First-principles data

- η-Ti3N2 (space group R-3m): r2SCAN resistivity at 300 K (a) 51 μΩ cm, resistivity at 300 K (c) 30 μΩ cm
- SrPtSb (space group P-6m2): r2SCAN resistivity at 300 K (a) 18 μΩ cm, resistivity at 300 K (c) 110 μΩ cm
- Sr<sub>2</sub>PdAu<sub>3</sub>Al<sub>4</sub> (space group P-4m2): r2SCAN resistivity at 300 K (a) 21 μΩ cm, resistivity at 300 K (c) 42 μΩ cm
- Ca<sub>3</sub>Ni<sub>6</sub>PdB<sub>2</sub> (space group R-3m): r2SCAN resistivity at 300 K (a) 28 μΩ cm, resistivity at 300 K (c) 11 μΩ cm
- Sc<sub>5</sub>Ru<sub>4</sub>Pd (space group P4/mmm): r2SCAN resistivity at 300 K (a) 7.6 μΩ cm, resistivity at 300 K (c) 8.0 μΩ cm
- BaMnCuAs<sub>2</sub> (space group I-4m2): PBEsol resistivity at 300 K (a) 41 μΩ cm, resistivity at 300 K (c) 52 μΩ cm
- TiAl3-type NbGa<sub>3</sub>: r2SCAN resistivity at 300 K (a) 25 μΩ cm, resistivity at 300 K (c) 26 μΩ cm
- C14 Laves phase ZrRe<sub>2</sub>: r2SCAN resistivity at 300 K (a) 68 μΩ cm, resistivity at 300 K (c) 61 μΩ cm
- NiSi<sub>2</sub>P<sub>3</sub> (space group Imm2): r2SCAN resistivity at 300 K (a) 22 μΩ cm, resistivity at 300 K (b) 44 μΩ cm, resistivity at 300 K (c) 51 μΩ cm
- CaPd4Si2 (space group P42/mnm): r2SCAN resistivity at 300 K (a) 26 μΩ cm, resistivity at 300 K (c) 17 μΩ cm
- TiNbC<sub>2</sub> (space group P4/mmm): r2SCAN resistivity at 300 K (a) 18 μΩ cm, resistivity at 300 K (c) 16 μΩ cm
- SrMg<sub>2</sub>Cu<sub>2</sub>Ge<sub>2</sub> (space group R-3m): r2SCAN resistivity at 300 K (a) 15 μΩ cm, resistivity at 300 K (c) 35 μΩ cm
- CaNb2Ru3 (space group P4/mmm): r2SCAN resistivity at 300 K (a) 38 μΩ cm, resistivity at 300 K (c) 27 μΩ cm
- Ni<sub>8</sub>Ge<sub>2</sub>B<sub>3</sub> (space group Pmmn): PBEsol resistivity at 300 K (a) 20 μΩ cm, resistivity at 300 K (b) 24 μΩ cm, resistivity at 300 K (c) 22 μΩ cm
- ε-HfH<sub>2</sub>: PBEsol + spin-orbit coupling resistivity at 300 K (a) 15 μΩ cm, resistivity at 300 K (c) 14 μΩ cm
- Er2CdGe2 (space group P4/mbm): r2SCAN resistivity at 300 K (a) 41 μΩ cm, resistivity at 300 K (c) 31 μΩ cm